DFT-r2SCAN gives ScTiW4 (F-43m) a volume of the conventional unit cell of 425.3 Å³ and a number of atoms in the cell of 24.
DFT-r2SCAN predicts that MgAs2S6 (C2/m) (remark: doubtful: it relaxed to a cell whose proportions differ from the given one's by over 8%) has a volume of the conventional unit cell (Z = 2) of 407.8 Å³ and a volume per atom of 22.66 Å³.
DFT-r2SCAN gives AuTaBr6 (R-3) a volume of the conventional unit cell (hexagonal axes) of 694.7 Å³ and a number of atoms in the cell of 24.
DFT-PBE gives SiIn (Fm-3m) a volume of the conventional unit cell (8 atoms) of 179.4 Å³ and a volume per atom of 22.43 Å³.
DFT-r2SCAN predicts that TaZr2Ge6 (C222) has a volume of the conventional unit cell of 311.7 Å³ and a number of atoms in the cell of 18.
PET-MAD-S 1.6+D3(BJ) (machine-learned potential) gives ScSeCl7 (P1) a volume of the conventional unit cell of 508.0 Å³ and a number of formula units Z of 2.
DFT-r2SCAN gives GaAsO4 (Pna21) a volume of the conventional unit cell of 407.0 Å³, a number of formula units Z of 4 and a volume per atom of 16.96 Å³.
DFT-PBEsol gives ZrAg2In4 (P4/mmm) a volume of the conventional unit cell of 149.9 Å³ and a number of formula units Z of 1.